Calculated properties

AgSb2F12 in P-1, sheet, 2 layers by r2SCAN+D4 → near-Fermi-level density of states (DOS, window half-width ≈ 0.2 eV) 0.338 states/eV per atom
Sn6H18F2N2Pd in C2/m by GW (G₀W₀@PBE) → theoretical band gap 3.8 eV
monoclinic Si2GeN4 in #11, (010) slab, 4.4 Å thick film by r2SCAN meta-GGA → valence band maximum below the vacuum level 6.1 eV
tetragonal AlNi4Mg3 in #123 by r2SCAN meta-GGA → reflectance at 450 nm 46 %, reflectance at 550 nm 49 %, reflectance at 633 nm 56 %, reflectance at 650 nm 58 %
L21 AlPd2Ti, (110) slab, 15.3 Å thick film by SOGGA → work function 4.3 eV
Fm-3m Ag(100) on I4/mmm Bi2O2Se(101), fit 2 by r2SCAN+rVV10 → d_min (film–substrate) 2.55 Å, interfacial dipole energy 0.952 eV
orthorhombic BiSn2SrBa in #44 by r2SCAN+rVV10 → 6s-projected electron count per Bi site in the occupied bands 1.8, centre of gravity of the occupied Bi 6s states with respect to the Fermi energy -10.60 eV, 6p-projected electron count per Bi site in the occupied bands 4.2, centre of gravity of the occupied Bi 6p states with respect to the Fermi energy -1.76 eV
TiNi2Au in Pmmn by r2SCAN meta-GGA → interband ε_2 averaged over 800–2500 nm 34
MoS2 in P63/mmc, F on S's site by r2SCAN+rVV10 with HSE06 band edges (remark: The perfect crystal gains by a distortion that a defect or a carrier set off in another calculation, so it is probably unstable at 0 K, and these numbers are for the undistorted form) → zero-phonon line for electron capture in charge state +1 0.99 eV, structural relaxation energy after a defect of charge +1 captures an electron 0.29 eV, average vibrational quantum for electron capture by a centre of charge +1 27 meV, lower bound on the Huang–Rhys factor S for electron capture in charge state +1 10.7, classical electron capture barrier for charge state +1 0.41 eV, luminescence band maximum for radiative capture of an electron by the defect with charge +1 0.69 eV
C9H18ClNO2 in P21 by r2SCAN+rVV10 → 2p-projected electron count per N site in the occupied bands 4.0, N 2p-band center vs. VBM (occupied states) -6.94 eV, 3p-projected electron count per Cl site in the occupied bands 5.7, Cl 3p-band center vs. VBM (occupied states) -0.26 eV
tetragonal magnesium tin nitride in #122, N_i, atomic chemical potentials pinned by the products of host decomposition by r2SCAN with HSE06 band edges → energy of defect formation with the Fermi level at the gap centre 3.08 eV
Ga3Fe5N in I4mm by DFT (PBEsol) → magnetization M 0.4 Bohr magnetons per atom
tetragonal Ga2SbP in #122 by r2SCAN+rVV10 → contribution of {001} to the surface area of the equilibrium crystal shape (ECS) 0.0 %
monoclinic hafnium tetrachloride in #13 by r2SCAN+rVV10 → theoretical E_g^dir 4.35 eV, theoretical electronic band gap E_g with SOC included 4.28 eV
tetragonal Cu3Pd12Ni in #123 by r2SCAN meta-GGA → E_f 0.0 eV per atom
orthorhombic Ag2GeTe2S in #36 by r2SCAN+rVV10 → elastic stiffness constant C11 59.7 GPa, elastic stiffness constant C12 44.0 GPa, elastic stiffness constant C13 38.0 GPa, elastic stiffness constant C22 71.4 GPa, elastic stiffness constant C23 34.0 GPa, elastic stiffness constant C33 76.3 GPa